Simulation summary

* Na2BeNF (P63/mmc): DFT-r2SCAN total magnetic moment 0.00 μB per formula unit
* Ac2Cu2O5 (Cmcm): DFT-r2SCAN total magnetic moment 0.00 μB per formula unit
* intermetallic V5Al4 (I4/mmm): DFT-r2SCAN total magnetic moment 0.00 μB per formula unit
* Ti3SiC3 (P63mc): DFT-r2SCAN total magnetic moment 0.00 μB per formula unit
* intermetallic Ti2FeCoAl8 (I4/mmm): DFT-PBEsol (remark: another spin order may be lower) total magnetic moment 0.85 μB per formula unit
* intermetallic MoWCo4 (F-43m): DFT-PBEsol (remark: another spin order may be lower) total magnetic moment 1.54 μB per formula unit
* lanthanum titanium sulfide (LaTi4S8) (R-3m): DFT-r2SCAN total magnetic moment 0.00 μB per formula unit
* potassium copper titanium chloride (KCu2TiCl8) (P-1): r2SCAN+U+rVV10 total magnetic moment 0.00 μB per formula unit
* cobalt nickel antimonide (Co3NiSb4) (P-3m1): DFT-r2SCAN total magnetic moment 0.00 μB per formula unit
* UAsTe (I4/mmm): LDA (VWN) (remark: other calculations of this phase find no net moment) total magnetic moment 1.90 μB per formula unit
* Ga3In2O6N (P63mc): DFT-r2SCAN total magnetic moment 0.00 μB per formula unit
* zinc tin nitride (ZnSnN2) (Pmc21): DFT-HSE06 total magnetic moment 0.00 μB per formula unit
* sodium copper hafnium sulfide (NaCu3HfS4) (P-43m): DFT-r2SCAN total magnetic moment 0.00 μB per formula unit
* BaFe3P3O12 (Imma): r2SCAN+U total magnetic moment 3.00 μB per formula unit
* Ag2Cs2IBr3 (P-4m2): r2SCAN+rVV10 total magnetic moment 0.00 μB per formula unit
* hafnium vanadium selenide (HfVSe4) (P2/m): r2SCAN+rVV10 total magnetic moment 1.16 μB per formula unit
* intermetallic Ta6AlBi (F4132): DFT-r2SCAN total magnetic moment 0.00 μB per formula unit
* FeGa2Al (P42/m): DFT-r2SCAN total magnetic moment 0.00 μB per formula unit
* Mg3ScAlN4 (R-3m): DFT-r2SCAN total magnetic moment 0.00 μB per formula unit
* YAlSi (P-6m2): r2SCAN+rVV10 total magnetic moment 0.00 μB per formula unit
* KLiV2O6 (I-4): DFT-r2SCAN total magnetic moment 0.00 μB per formula unit
* stannic carbonate (Sn(CO3)2) (Pa-3): r2SCAN+rVV10 total magnetic moment 0.00 μB per formula unit
* VBiAs2Cl2 (Pm): optB88-vdW+U (remark: another spin order may be lower) total magnetic moment 2.65 μB per formula unit
* Ca3Cu11 (Immm): r2SCAN+rVV10 total magnetic moment 0.00 μB per formula unit